First-principles data

amorphous Fe86Hf8C6 by r²SCAN (remark: a learned potential made the glass) => harmonic phonon specific heat at 500 K 0.382 kJ/(kg K), harmonic phonon specific heat at 600 K 0.386 kJ/(kg K)
non-crystalline arsenic-selenium-sulfur (45 at.% As, 21 at.% Se and 34 at.% S) by r2SCAN+rVV10 (remark: a learned potential made the glass) => harmonic phonon specific heat at 500 K 0.396 kJ/(kg K), harmonic phonon specific heat at 600 K 0.399 kJ/(kg K)
non-crystalline germanium-tellurium-sulfur (13 at.% Ge, 52 at.% Te and 35 at.% S) by r2SCAN+rVV10 (remark: a learned potential made the glass) => harmonic phonon specific heat at 500 K 0.279 kJ/(kg K), harmonic phonon specific heat at 600 K 0.281 kJ/(kg K)
amorphous Hf61Ta31Ba8 oxide by r2SCAN+rVV10 (remark: a learned potential made the glass) => harmonic phonon specific heat at 500 K 0.326 kJ/(kg K), harmonic phonon specific heat at 600 K 0.337 kJ/(kg K)
non-crystalline In-Ga-Al-Zn-O (cation ratio In:Ga:Al:Zn = 43:37:13:7) by r2SCAN+rVV10 (remark: a learned potential made the glass) => harmonic phonon specific heat at 100 K 0.186 kJ/(kg K), harmonic phonon specific heat at 150 K 0.275 kJ/(kg K), harmonic phonon specific heat at 200 K 0.344 kJ/(kg K), harmonic phonon specific heat at 250 K 0.397 kJ/(kg K), harmonic phonon specific heat at room temperature 0.436 kJ/(kg K), harmonic phonon specific heat at 400 K 0.486 kJ/(kg K)
non-crystalline antimony-tellurium-selenium-sulfur (14 at.% Sb, 13 at.% Te, 64 at.% Se and 9 at.% S) by r2SCAN+rVV10 (remark: a learned potential made the glass) => harmonic phonon specific heat at 100 K 0.213 kJ/(kg K), harmonic phonon specific heat at 150 K 0.246 kJ/(kg K), harmonic phonon specific heat at 200 K 0.261 kJ/(kg K), harmonic phonon specific heat at 250 K 0.269 kJ/(kg K), harmonic phonon specific heat at room temperature 0.274 kJ/(kg K), harmonic phonon specific heat at 400 K 0.279 kJ/(kg K)
non-crystalline SiB7.5N4 (mass density 2.116 g cm⁻³) by r2SCAN+rVV10 (remark: a learned potential made the glass) => harmonic phonon specific heat at 100 K 0.214 kJ/(kg K), harmonic phonon specific heat at 150 K 0.403 kJ/(kg K), harmonic phonon specific heat at 200 K 0.594 kJ/(kg K), harmonic phonon specific heat at 250 K 0.770 kJ/(kg K), harmonic phonon specific heat at room temperature 0.926 kJ/(kg K), harmonic phonon specific heat at 400 K 1.17 kJ/(kg K)
non-crystalline Si-P-O (cation ratio Si:P = 70:30) by r2SCAN+rVV10 (remark: a learned potential made the glass) => harmonic phonon specific heat at 500 K 0.962 kJ/(kg K), harmonic phonon specific heat at 600 K 1.03 kJ/(kg K)
non-crystalline W/Ga-doped SnO2 (13 cation % W and 8 cation % Ga) by r2SCAN+rVV10 (remark: a learned potential made the glass) => harmonic phonon specific heat at 100 K 0.156 kJ/(kg K), harmonic phonon specific heat at 150 K 0.230 kJ/(kg K), harmonic phonon specific heat at 200 K 0.289 kJ/(kg K), harmonic phonon specific heat at 250 K 0.333 kJ/(kg K), harmonic phonon specific heat at room temperature 0.366 kJ/(kg K), harmonic phonon specific heat at 400 K 0.410 kJ/(kg K)
non-crystalline In-Zn-Zr-O (cation ratio In:Zn:Zr = 47:30:23) by r2SCAN+rVV10 (remark: a learned potential made the glass) => harmonic phonon specific heat at 100 K 0.187 kJ/(kg K), harmonic phonon specific heat at 150 K 0.272 kJ/(kg K), harmonic phonon specific heat at 200 K 0.336 kJ/(kg K), harmonic phonon specific heat at 250 K 0.382 kJ/(kg K), harmonic phonon specific heat at room temperature 0.414 kJ/(kg K), harmonic phonon specific heat at 400 K 0.454 kJ/(kg K)
amorphous cobalt-tungsten-phosphorus (68 at.% Co, 13 at.% W and 19 at.% P) by r²SCAN (remark: a learned potential made the glass) => harmonic phonon specific heat at 100 K 0.183 kJ/(kg K), harmonic phonon specific heat at 150 K 0.251 kJ/(kg K), harmonic phonon specific heat at 200 K 0.288 kJ/(kg K), harmonic phonon specific heat at 250 K 0.309 kJ/(kg K), harmonic phonon specific heat at room temperature 0.322 kJ/(kg K), harmonic phonon specific heat at 400 K 0.336 kJ/(kg K)
amorphous iron-copper-silicon-boron-phosphorus-carbon (84.7 at.% Fe, 0.7 at.% Cu, 2.8 at.% Si, 7.8 at.% B, 3.8 at.% P and 0.2 at.% C) by r²SCAN (remark: a learned potential made the glass) => harmonic phonon specific heat at 100 K 0.239 kJ/(kg K), harmonic phonon specific heat at 150 K 0.334 kJ/(kg K), harmonic phonon specific heat at 200 K 0.388 kJ/(kg K), harmonic phonon specific heat at 250 K 0.419 kJ/(kg K), harmonic phonon specific heat at room temperature 0.439 kJ/(kg K), harmonic phonon specific heat at 400 K 0.462 kJ/(kg K)
non-crystalline arsenic-tellurium-selenium (6 at.% As, 7 at.% Te and 87 at.% Se) by r2SCAN+rVV10 (remark: a learned potential made the glass) => harmonic phonon specific heat at 100 K 0.224 kJ/(kg K), harmonic phonon specific heat at 150 K 0.259 kJ/(kg K), harmonic phonon specific heat at 200 K 0.276 kJ/(kg K), harmonic phonon specific heat at 250 K 0.285 kJ/(kg K), harmonic phonon specific heat at room temperature 0.291 kJ/(kg K), harmonic phonon specific heat at 400 K 0.296 kJ/(kg K)
non-crystalline Sn-In-Zn-W-O (cation ratio Sn:In:Zn:W = 44:29:17:10) by r2SCAN+rVV10 (remark: a learned potential made the glass) => harmonic phonon specific heat at 500 K 0.433 kJ/(kg K), harmonic phonon specific heat at 600 K 0.447 kJ/(kg K)
non-crystalline silver-germanium-antimony-selenium (7 at.% Ag, 7 at.% Ge, 25 at.% Sb and 61 at.% Se) by r2SCAN+rVV10 (remark: a learned potential made the glass) => harmonic phonon specific heat at 100 K 0.206 kJ/(kg K), harmonic phonon specific heat at 150 K 0.237 kJ/(kg K), harmonic phonon specific heat at 200 K 0.251 kJ/(kg K), harmonic phonon specific heat at 250 K 0.259 kJ/(kg K), harmonic phonon specific heat at room temperature 0.263 kJ/(kg K), harmonic phonon specific heat at 400 K 0.267 kJ/(kg K)
amorphous Zr47La28Y25 oxide by r2SCAN+rVV10 (remark: a learned potential made the glass) => harmonic phonon specific heat at 100 K 0.177 kJ/(kg K), harmonic phonon specific heat at 150 K 0.268 kJ/(kg K), harmonic phonon specific heat at 200 K 0.334 kJ/(kg K), harmonic phonon specific heat at 250 K 0.380 kJ/(kg K), harmonic phonon specific heat at room temperature 0.413 kJ/(kg K), harmonic phonon specific heat at 400 K 0.452 kJ/(kg K)